Calculated properties

NbMoS4 (Cm), sheet, 2 layers / r²SCAN+D3(BJ) / cleavage energy: 0.52 J m⁻²